First-principles data

Zn2Pd4Y3 (C2/m)
functional: r2SCAN
unscreened plasma energy of free electrons: 3.96 eV
least unscreened plasma energy over polarisations: 3.32 eV
lowest plasmon: 11.63 eV
plasmonic quality −ε1/ε2 at 633 nm: 0.53
sunlight absorbed by an opaque piece: 38 %
daylight through a 10 nm film: 37 %

InPt2Ba (R-3m)
functional: r2SCAN
unscreened plasma energy of free electrons: 4.77 eV
least unscreened plasma energy over polarisations: 2.05 eV
lowest plasmon: 9.77 eV
plasmonic quality −ε1/ε2 at 633 nm: 0.44
sunlight absorbed by an opaque piece: 42 %

Ta4Nb3Au2 (C2/m)
functional: r2SCAN
unscreened plasma energy of free electrons: 3.41 eV
least unscreened plasma energy over polarisations: 3.06 eV
lowest plasmon: 16.23 eV
plasmonic quality −ε1/ε2 at 633 nm: 0.20
sunlight absorbed by an opaque piece: 35 %
daylight through a 10 nm film: 19 %

PtCaN (P42/mmc)
functional: r2SCAN
unscreened plasma energy of free electrons: 4.96 eV
least unscreened plasma energy over polarisations: 0.95 eV
lowest plasmon: 12.77 eV
plasmonic quality −ε1/ε2 at 633 nm: 0.10
sunlight absorbed by an opaque piece: 46 %